At the GFN1-xTB (tight binding) level, orthorhombic In2PAs (#31) shows a unit cell volume of 218.0 Å³ and a number of formula units Z of 2. At the r2SCAN level, monoclinic YMg3Ag (#11) shows a unit cell volume of 233.8 Å³ and a number of atoms in the cell of 10. According to r2SCAN, monoclinic KAuCl4 (potassium tetrachloroaurate) (#14) has a unit cell volume of 678.9 Å³ and a number of atoms in the cell of 24. According to PBEsol, IrPt (Pmmn) has a unit cell volume of 58.12 Å³ and a number of formula units Z of 2.